crystal, symmetry, theory, total magnetic moment per formula unit [μB]
Na2Mn(SO4)2, C2/c, r2SCAN+U, 0.00